First-principles data

r2SCAN+rVV10 predicts that Rb3LaTb2Se6 (C2/m) (remark: 4f levels left out) has a computed least direct gap of 2.71 eV.
r2SCAN meta-GGA gives Ti3GeO (Cmcm) a colour CIELAB (L*) of 79, a colour CIELAB (a*) of -2, a colour CIELAB (b*) of 6 and a colour CIELAB (C*) of 6.
r2SCAN with HSE06 band edges gives a barium vacancy in Ba2Nb2O7 (Cmc2_1) (Wyck. 4a, frac. coords. 0 0.05 0) a zero phonon line (electron capture at charge +1) of 3.18 eV, a relaxation energy (electron capture at charge +1) of 1.18 eV, a mean phonon energy (electron capture at charge +1) of 88 meV, a lower bound on the Huang Rhys factor (electron capture at charge +1) of 13.4, a classical barrier to nonradiative capture (electron capture at charge +1) of 0.85 eV and an emission peak if radiative (electron capture at charge +1) of 2.00 eV.
r2SCAN meta-GGA gives Y3InCN (P63mc) a density of 5.61 g/cm³, an energy above competing phases of 89 meV/atom, a cohesive energy of 5.51 eV/atom and a states at Fermi level of 0.38 per eV per atom.